Within r2SCAN+rVV10, Ca1 Sr2 Te3 in P-3m1, #164 is found to have a Sr root mean square displacement (1D RMSD) at 298 K of 0.106 Å, a Ca root mean square displacement (1D RMSD) at 298 K of 0.111 Å and a Te root mean square displacement (1D RMSD) at 298 K of 0.103 Å. Al2 C3 V5 in R-3m, #166 was studied in r2SCAN, where its V root mean square displacement (1D RMSD) at 298 K equals 0.051 Å, its Al root mean square displacement (1D RMSD) at 298 K equals 0.071 Å and its C root mean square displacement (1D RMSD) at 298 K equals 0.058 Å. Cu2 O8 Ru3 in C2/m, #12 was studied in r2SCAN, where its Cu root mean square displacement (1D RMSD) at 298 K equals 0.077 Å, its Ru root mean square displacement (1D RMSD) at 298 K equals 0.060 Å and its O root mean square displacement (1D RMSD) at 298 K equals 0.075 Å. KNaTiO3 in C2/c was studied in r2SCAN, where its K root mean square displacement (1D RMSD) at 298 K equals 0.132 Å, its Na root mean square displacement (1D RMSD) at 298 K equals 0.103 Å, its Ti root mean square displacement (1D RMSD) at 298 K equals 0.080 Å and its O root mean square displacement (1D RMSD) at 298 K equals 0.106 Å.